When the (131) surface of TiTa5C6 (C2/m) is calculated with the study of adsorption in HSE06+D4 (starting from r2SCAN's structures), the O adsorption energy (HSE06+D4) is -0.05 eV.